Calculated properties

tetragonal ScYN₂ (P4/nmm) by WC (remark: doubtful: the gap is so narrow that the bands may be crossed or inverted) -> theoretical energy band gap 0.0 eV
zircon-type hafnium silicate by r2SCAN meta-GGA -> theoretical energy band gap 6.0 eV; vs experiment: HfSiO4 (amorphous): band gap 6.0 eV
LuCu4Ag (F-43m) by r2SCAN meta-GGA -> theoretical energy band gap 0.0 eV
LiMg2GaS4 (I-42m) by HSE06 hybrid DFT -> theoretical energy band gap 4.4 eV
(100)-oriented orthorhombic FeNiB₂ surface (Pmn2₁), 6.1 Å slab by DFT-LDA (remark: doubtful) -> theoretical energy band gap 0.0 eV
tetragonal Mo₃Al₅ (P4/mmm) by DFT (PBEsol) -> theoretical energy band gap 0.0 eV
monoclinic Sr₂Ti₃O₈ (C2/m) by HSE06 hybrid DFT -> theoretical energy band gap 4.5 eV
tetragonal lithium disulfide (Li₂S₂) (I4/mcm) by HSE06 hybrid DFT -> theoretical energy band gap 2.6 eV